Calculated properties

Calculations on rhombohedral LaO6Sc3 (space group R3) with SevenNet-0 (machine-learned potential) yield a formation energy per atom of -3.53 eV/atom.
Calculations on monoclinic Ag3Cu2 (space group C2/m) with rVV10 (remark: doubtful: it includes the strain energy of another functional's geometry) yield a formation energy per atom of 0.11 eV/atom.
Calculations on monoclinic Li2GeO3 (lithium metagermanate) (space group Cc) with DFT-PBEsol yield a formation energy per atom of -1.99 eV/atom.
With DFT-HSE06, we obtain for orthorhombic Mn2TaTi4V3 (space group Amm2) a formation energy per atom of 0.25 eV/atom.
With DFT-r2SCAN, we obtain for tetragonal Ga2PtTi2 (space group P4/mbm) a formation energy per atom of -0.71 eV/atom.
Calculations on rhombohedral Ru3Si7Y (space group R-3c) with DFT-r2SCAN yield a formation energy per atom of -0.53 eV/atom.
Calculations on orthorhombic Zn2GeO4 (zinc germanate) (space group Cmmm) with DFT-HSE06 yield a formation energy per atom of -1.53 eV/atom.
With DFT-r2SCAN, we obtain for hexagonal HfIr6Si4 (space group P-6m2) a formation energy per atom of -0.80 eV/atom.
With DFT-HSE06, we obtain for orthorhombic Br2FLa2N (space group Ibam) a formation energy per atom of -2.62 eV/atom.
Calculations on tetragonal Cr3NZn (space group P-4m2) with DFT-r2SCAN yield a formation energy per atom of -0.31 eV/atom.
Calculations on trigonal Cu2P2Zr (space group P-3m1) with WC yield a formation energy per atom of -0.67 eV/atom.
With DFT (LDA), we obtain for GaAl2Sb3 (space group C222) a formation energy per atom of -0.18 eV/atom.